orthorhombic silver antimony selenide [Pnma, no. 62], 121Sb nuclear gamma resonance (NGR) spectrum by r²SCAN+rVV10 → Sb isomer shift relative to InSb -5.38 mm/s, Sb Mössbauer quadrupole coupling constant e²qQ 8.87 mm/s, Vzz(Sb) -20.2 ×10²¹ V/m², ηQ(Sb) 0.05
cubic Zr3Ni3Sb4 [I-43d, no. 220], 121Sb nuclear gamma resonance (NGR) spectrum by r²SCAN → Sb isomer shift relative to InSb 1.78 mm/s, Sb Mössbauer quadrupole coupling constant e²qQ 4.34 mm/s, Vzz(Sb) -9.89 ×10²¹ V/m², ηQ(Sb) 0.00